Calculated properties

Compound  Symmetry  Functional  Volume of the unit cell [Å³]  Number of formula units Z
AgB3O5  C2, #5  r2SCAN+rVV10  350.6  4
ZnBe3Se4  Pm, #6  r2SCAN+rVV10  147.0  1